C₇H₆Cl₂O₃S in #2 was studied in r2SCAN+rVV10, where its electron DOS effective mass equals 9.1 m_0, its effective DOS Nc (T = 300 K) equals 6.8e+20 per cm³, its energy separation between the two lowest conduction bands equals 0.01 eV, its effective mass (holes) equals 7.6 m_0, its m*_DOS,h equals 8.1 m_0 and its Nv at room temperature equals 5.8e+20 per cm³.
Ag1 Cs2 I6 La1 in #164 was studied in r2SCAN+rVV10, where its electron DOS effective mass equals 1.7 m_0, its effective DOS Nc (T = 300 K) equals 5.3e+19 per cm³, its energy separation between the two lowest conduction bands equals 0.12 eV, its effective mass (holes) equals 1.7 m_0, its m*_DOS,h equals 6.7 m_0 and its Nv at room temperature equals 4.4e+20 per cm³.